With r2SCAN, we obtain for BaC8 (P6/mmm) an interband contribution to ε2 at 3 eV of 1.4 and an interband contribution to ε2 at 5 eV of 2.0.
With r2SCAN, we obtain for Fe4Si (I4/m) an interband contribution to ε2 at 0.5 eV of 75, an interband contribution to ε2 at 0.75 eV of 38, an interband contribution to ε2 at 1 eV of 26, an interband contribution to ε2 at 1.25 eV of 21, an interband contribution to ε2 at 1.5 eV of 18 and an interband contribution to ε2 at 2 eV of 17.
Calculations on Pd2AgAu9 (P4/mmm, no. 123) with r2SCAN yield an interband contribution to ε2 at 0.5 eV of 34, an interband contribution to ε2 at 0.75 eV of 16, an interband contribution to ε2 at 1 eV of 12, an interband contribution to ε2 at 1.25 eV of 13, an interband contribution to ε2 at 1.5 eV of 12 and an interband contribution to ε2 at 2 eV of 11.
With r2SCAN, we obtain for HfFeNiAl (F-43m) an interband contribution to ε2 at 3 eV of 12 and an interband contribution to ε2 at 5 eV of 13.
With r2SCAN, we obtain for Ni4Rh5 (I4/mmm) an interband contribution to ε2 at 3 eV of 14 and an interband contribution to ε2 at 5 eV of 5.1.
With r2SCAN, we obtain for Y2Pt (Pnma, no. 62) an interband contribution to ε2 at 3 eV of 6.9 and an interband contribution to ε2 at 5 eV of 10.
Calculations on La2IrPt3Ga4 (P-4m2, no. 115) with r2SCAN yield an interband contribution to ε2 at 0.5 eV of 52, an interband contribution to ε2 at 0.75 eV of 54, an interband contribution to ε2 at 1 eV of 43, an interband contribution to ε2 at 1.25 eV of 30, an interband contribution to ε2 at 1.5 eV of 20 and an interband contribution to ε2 at 2 eV of 15.
With r2SCAN, we obtain for LaPtAl11 (C2/m, no. 12) an interband contribution to ε2 at 0.5 eV of 166, an interband contribution to ε2 at 0.75 eV of 108, an interband contribution to ε2 at 1 eV of 77, an interband contribution to ε2 at 1.25 eV of 62, an interband contribution to ε2 at 1.5 eV of 47 and an interband contribution to ε2 at 2 eV of 28.
Calculations on Hf4ZnC2Sb (P-6m2, no. 187) with r2SCAN yield an interband contribution to ε2 at 0.5 eV of 78, an interband contribution to ε2 at 0.75 eV of 52, an interband contribution to ε2 at 1 eV of 35, an interband contribution to ε2 at 1.25 eV of 31, an interband contribution to ε2 at 1.5 eV of 22 and an interband contribution to ε2 at 2 eV of 17.
With r2SCAN, we obtain for La2NiIrGa (P4/nmm, no. 129) an interband contribution to ε2 at 0.5 eV of 46, an interband contribution to ε2 at 0.75 eV of 32, an interband contribution to ε2 at 1 eV of 22, an interband contribution to ε2 at 1.25 eV of 22, an interband contribution to ε2 at 1.5 eV of 25 and an interband contribution to ε2 at 2 eV of 19.
With r2SCAN, we obtain for Dy4Ir7Ge6 (Im-3m, no. 229) an interband contribution to ε2 at 0.5 eV of 31, an interband contribution to ε2 at 0.75 eV of 19, an interband contribution to ε2 at 1 eV of 5.0, an interband contribution to ε2 at 1.25 eV of 8.5, an interband contribution to ε2 at 1.5 eV of 11 and an interband contribution to ε2 at 2 eV of 17.
Calculations on La6RhIrIn2 (R-3, no. 148) with r2SCAN yield an interband contribution to ε2 at 3 eV of 9.5 and an interband contribution to ε2 at 5 eV of 7.4.
With r2SCAN, we obtain for spinel Yb2MnS4 an interband contribution to ε2 at 3 eV of 1.0 and an interband contribution to ε2 at 5 eV of 5.2.
With r²SCAN+rVV10, we obtain for Sc5BiSb4 (Immm) an interband contribution to ε2 at 3 eV of 15 and an interband contribution to ε2 at 5 eV of 7.3.
Calculations on Ti2IrPdAl2 (P-6m2, no. 187) with r2SCAN yield an interband contribution to ε2 at 3 eV of 10 and an interband contribution to ε2 at 5 eV of 8.8.
With r2SCAN, we obtain for Pd6Cu5Al (Cmmm, no. 65) an interband contribution to ε2 at 3 eV of 9.4 and an interband contribution to ε2 at 5 eV of 5.0.